Computed values

Cr2MnCo (Pmmm) by r²SCAN -> distance to the convex hull 83 meV/atom, E_coh per atom 3.74 eV/atom, DOS(EF) 0.46 per eV per atom, bare Sommerfeld coefficient 4.32 mJ/(mol K²), theoretical density 7.32 g/cc
Pt2CoLa6Br3 (C2/m, #12) by r2SCAN+rVV10 -> distance to the convex hull 1 meV/atom, E_coh per atom 5.20 eV/atom, DOS(EF) 0.68 per eV per atom, bare Sommerfeld coefficient 19.3 mJ/(mol K²), theoretical density 7.14 g/cc, energy of formation including the spin-orbit interaction -1.265 eV/atom